DFT results

formula; symmetry; functional; result
cesium potassium molybdenum chloride (Cs₂KMoCl₆); Fm-3m, no. 225; r2SCAN meta-GGA; volume of the unit cell (Z = 4) 1269 Å³
YZr2N3; I4/mmm; optB88-vdW; unit cell volume (12 atoms) 155.9 Å³
intermetallic Ti₂TaNbCo₁₂; I4/mmm, no. 139; GGA-PBEsol; "volume of the unit cell 359.2 Å³; number of formula units Z 2; volume per atom 11.22 Å³"
MgS₂Te₂Zn₃; P3m1, no. 156; PBE+D3(BJ); "unit-cell volume 200.8 Å³; number of formula units Z 1; volume per atom 25.10 Å³"
Al₂Ir₂Nb₃NiZn; Amm2, no. 38; r²SCAN+SOC; unit cell volume (Z = 2) 271.9 Å³
NbTaAl6; C2/m; GGA-PBE; "unit cell volume 255.5 Å³; number of formula units Z 2"
MgYCuP2; P3m1; HSE06 hybrid DFT; "conventional cell volume 94.86 Å³; number of atoms in the cell 5"
indium gallium arsenide (InGa₂As₃); P3m1, no. 156; PET-OMAD-S (machine-learned potential); "conventional cell volume (6 atoms) 147.4 Å³; volume per atom 24.57 Å³"